When tetragonal Cr3SnN [P-4m2] is calculated with r2SCAN, the sum of the elastic compliance constants s11 and s12 at 0 K is 5.02 1/TPa, the elastic compliance constant s13 at T = 0 K is -1.72 1/TPa and the elastic compliance constant s33 at T = 0 K is 5.92 1/TPa. We ran r2SCAN on tetragonal BaMgGe [P4/nmm] and found that its sum of the elastic compliance constants s11 and s12 at 0 K is 14.0 1/TPa, its elastic compliance constant s13 at T = 0 K is -5.98 1/TPa and its elastic compliance constant s33 at T = 0 K is 24.9 1/TPa. When rhombohedral ZrAl8C7 [R-3m] is calculated with r2SCAN, the sum of the elastic compliance constants s11 and s12 at 0 K is 2.22 1/TPa, the elastic compliance constant s13 at T = 0 K is -0.36 1/TPa and the elastic compliance constant s33 at T = 0 K is 2.74 1/TPa. When tetragonal La3Ta2N6 [I4/mmm] is calculated with r2SCAN, the sum of the elastic compliance constants s11 and s12 at 0 K is 2.75 1/TPa, the elastic compliance constant s13 at T = 0 K is -1.04 1/TPa and the elastic compliance constant s33 at T = 0 K is 4.59 1/TPa. When tetragonal Zr2Cu is calculated with r2SCAN, the sum of the elastic compliance constants s11 and s12 at 0 K is 7.52 1/TPa, the elastic compliance constant s13 at T = 0 K is -4.59 1/TPa and the elastic compliance constant s33 at T = 0 K is 12.2 1/TPa. We ran r2SCAN on stannite Cu2CdSnSe4 [I-42m] and found that its sum of the elastic compliance constants s11 and s12 at 0 K is 16.0 1/TPa, its elastic compliance constant s13 at T = 0 K is -10.6 1/TPa and its elastic compliance constant s33 at T = 0 K is 27.3 1/TPa. When tetragonal BaNb4O6 [P4/mmm] is calculated with r2SCAN, the sum of the elastic compliance constants s11 and s12 at 0 K is 2.16 1/TPa, the elastic compliance constant s13 at T = 0 K is -0.76 1/TPa and the elastic compliance constant s33 at T = 0 K is 3.84 1/TPa. When orthorhombic BaY2ZnO5 [Pnma] is calculated with r2SCAN, the elastic compliance constant s11 at T = 0 K is 5.29 1/TPa, the elastic compliance constant s22 at T = 0 K is 3.76 1/TPa, the elastic compliance constant s33 at T = 0 K is 6.06 1/TPa, the elastic compliance constant s12 at T = 0 K is -0.72 1/TPa, the elastic compliance constant s13 at T = 0 K is -2.23 1/TPa and the elastic compliance constant s23 at T = 0 K is -0.88 1/TPa.